We ran PBEsol on AgAu in Imma and found that its volume of the conventional unit cell (40 atoms) is 671.2 Å³.
When nickel chloride (NiCl2) in R-3m is calculated with HSE06, the volume of the conventional unit cell (hexagonal axes, Z = 3) is 210.2 Å³ and the volume per atom is 23.35 Å³.
We ran WC on PdSr2O3 in Immm and found that its volume of the conventional unit cell (Z = 2) is 178.5 Å³.
We ran PBEsol on Sn4Pd in Ccce and found that its volume of the conventional unit cell (Z = 4) is 471.1 Å³.
When lanthanum oxyselenide (La2O2Se) in I4/mmm is calculated with r²SCAN, the volume of the conventional unit cell is 206.9 Å³ and the number of formula units Z is 2.
When SnHgCu2Te3S in Cm is calculated with r²SCAN, the volume of the conventional unit cell is 445.1 Å³, the number of atoms in the cell is 16 and the volume per atom is 27.82 Å³.
We ran r²SCAN on W6Mo in R-3 and found that its volume of the conventional unit cell (hexagonal axes, Z = 3) is 333.3 Å³.
We ran PBEsol on Ge2SnSiO8 in Imm2 and found that its volume of the conventional unit cell is 233.8 Å³, its number of formula units Z is 2 and its volume per atom is 9.742 Å³.
We ran revTPSS on AlInP2 in P-4m2 and found that its volume of the conventional unit cell (8 atoms) is 184.6 Å³ and its volume per atom is 23.07 Å³.
When Zn2Y2Se5 in C2/m is calculated with r²SCAN+rVV10, the volume of the conventional unit cell is 469.6 Å³ and the number of formula units Z is 2.
When Zr2SrBaO6 in P4/mmm is calculated with PBE, the volume of the conventional unit cell (10 atoms) is 147.6 Å³.
When D022 vanadium trialuminide in I4/mmm is calculated with HISS, the volume of the conventional unit cell (Z = 2) is 113.5 Å³.
When hexagonal close-packed lutetium is calculated with PBEsol+U, the volume of the conventional unit cell is 55.13 Å³ and the number of atoms in the cell is 2.
When LuLiCs2Sb2 in P-4m2 is calculated with r²SCAN, the volume of the conventional unit cell (6 atoms) is 227.7 Å³.
When YHo2Cs3S6 in C2/m is calculated with r²SCAN+rVV10, the volume of the conventional unit cell is 680.6 Å³ and the number of atoms in the cell is 24.
We ran PET-MAD-S 1.6 (machine-learned potential) on CaGeTe2 in P4/mmm and found that its volume of the conventional unit cell (Z = 1) is 120.1 Å³ and its volume per atom is 30.02 Å³.
When Sn3SiO8 in C222 is calculated with PBEsol, the volume of the conventional unit cell (24 atoms) is 296.3 Å³ and the volume per atom is 12.35 Å³.
We ran PBEsol on zirconium titanate (ZrTiO4) in I-4m2 and found that its volume of the conventional unit cell is 152.9 Å³, its number of atoms in the cell is 12 and its volume per atom is 12.74 Å³.
When Sn2ZrS3Se3 in P3m1 is calculated with r²SCAN+D3(BJ), the volume of the conventional unit cell is 219.9 Å³, the number of atoms in the cell is 9 and the volume per atom is 24.43 Å³.
We ran LDA on hexagonal gallium telluride and found that its volume of the conventional unit cell (Z = 4) is 235.5 Å³.
When BiAsTe2S in P3m1 is calculated with r²SCAN+D4, the volume of the conventional unit cell is 146.0 Å³ and the number of formula units Z is 1.
When Sn2Nb2S7Se in P3m1 is calculated with rVV10, the volume of the conventional unit cell is 265.7 Å³ and the number of formula units Z is 1.
We ran LDA on lithium niobite (LiNbO2) and found that its volume of the conventional unit cell (Z = 2) is 73.66 Å³ and its volume per atom is 9.207 Å³.
We ran PET-MAD-S 1.6 (machine-learned potential) on AlGaInP3 in Imm2 and found that its volume of the conventional unit cell is 264.7 Å³ and its number of formula units Z is 2.
We ran PBEsol on GaCdAsS in R3m and found that its volume of the conventional unit cell (hexagonal axes) is 283.4 Å³ and its number of atoms in the cell is 12.
We ran r²SCAN on In2P12N21 in C2/m and found that its volume of the conventional unit cell is 1767 Å³ and its number of formula units Z is 4.
When Nb2CBr2 in P-3m1 is calculated with rev-vdW-DF2, the volume of the conventional unit cell is 92.80 Å³, the number of formula units Z is 1 and the volume per atom is 18.56 Å³.
We ran LDA on K4Br2IClF4 in Amm2 and found that its volume of the conventional unit cell is 529.0 Å³, its number of atoms in the cell is 24 and its volume per atom is 22.04 Å³.
We ran HSE06 on Tl2HgSnTe4 in I-42m and found that its volume of the conventional unit cell (16 atoms) is 541.9 Å³.
We ran r²SCAN+rVV10 on C22H30N12O8Zn in P-1 and found that its volume of the conventional unit cell (73 atoms) is 644.6 Å³.
We ran optB88-vdW on potassium hexafluoroarsenate (KAsF6) in R-3 and found that its volume of the conventional unit cell (hexagonal axes) is 327.3 Å³, its number of formula units Z is 3 and its volume per atom is 13.64 Å³.
When SnNi4Li3O8 in C2/m is calculated with r²SCAN, the volume of the conventional unit cell (32 atoms) is 292.5 Å³ and the volume per atom is 9.140 Å³.